Simulation summary

Compound, Symmetry, System, Method, Result
YbBi2S4, Pnma, -, r2SCAN meta-GGA, Yb 5d PDOS per atom integrated over occupied states 1.6; Yb 4f PDOS per atom integrated over occupied states 13.8; centre of gravity of the occupied Yb 4f states with respect to the top of the valence band -0.10 eV; Bi 6s PDOS per atom integrated over occupied states 1.9; centre of gravity of the occupied Bi 6s states with respect to the top of the valence band -11.43 eV; Bi 6p PDOS per atom integrated over occupied states 2.2
Mo3B2S9, P-62m, -, DD-r2SCANH with spin-orbit coupling, calculated band gap Eg 1.84 eV
C6H14N2O2Si, P-1, -, HSE06 hybrid DFT, "calculated smallest direct band-gap energy Eg,dir 5.98 eV; calculated band gap including spin-orbit coupling 5.93 eV"
Am3SbO3, C2/m, -, r2SCAN meta-GGA, calculated band gap including spin-orbit coupling 0.00 eV
(Lu0.9Bi0.1)2Sn2O7, Fd-3m, random alloy, HSE06 hybrid DFT, calculated band gap including spin-orbit coupling 4.37 eV
BiGaIr2S6, P21/m, Bi vacancy defect, HSE06 hybrid DFT, trap level Et − Ev (−/3−) 0.67 eV; trap depth Ec − Et (−/3−) 0.98 eV
BaCaIn2I6, R3, -, r2SCAN+rVV10, average Bader volume per Ba atom 29.7 Å3; average Bader volume per Ca atom 14.8 Å3; average Bader volume per In atom 33.8 Å3; average Bader volume per I atom 55.6 Å3
wurtzite-stannite Cu2HgGeS4, Pmn21, Al on Ge's site, r2SCAN with HSE06 band edges, trap level Et − Ev (0/−) 0.05 eV; trap depth Ec − Et (0/−) 1.13 eV
V3Co2Pt, P4/mmm, -, AM05, D(E) averaged from about 0.2 eV below to about 0.2 eV above EF 1.093 states/eV per atom
C6H5CuN4O2S, P21/c, -, r2SCAN+rVV10, energy separation between the two highest valence bands 0.00 eV
LiGa(BO3)(OH)·H2O, Cc, -, r2SCAN+rVV10, G 20.7 GPa; Young's modulus 52.8 GPa; Poisson's ratio ν 0.28; mass per unit volume 2.44 g/cc; modulus of hydrostatic compression 27.2 GPa; universal anisotropy index A^U 4.6
SnGeO4, I-4m2, "+2% biaxial strain in the (001) plane, other dimensions held", r2SCAN meta-GGA, average nearest-neighbour interatomic distance 1.940 Å; min. O–1NN distance 1.864 Å; first-shell O bond distance (max.) 2.081 Å
ZrNb2O7, P212121, -, r2SCAN+rVV10, E_f -3.19 eV per atom
CsSnH, Ama2, [010]–[100] shear strain: +0.75%, DFT (PBEsol), lowest Γ-point phonon frequency excluding acoustic modes (imaginary reported as negative) 39.75 cm⁻¹
ordered Hf0.7Zr0.3, Immm, -, r2SCAN meta-GGA, volume per atom 22.5 Å³ per atom
PdSe2 (palladium diselenide), P21/c, P substituting for Se, HSE06 hybrid DFT, trap level Et − Ev (+/0) 0.06 eV; trap depth Ec − Et (+/0) 0.98 eV; trap level Et − Ev (0/−) 0.53 eV; trap depth Ec − Et (0/−) 0.51 eV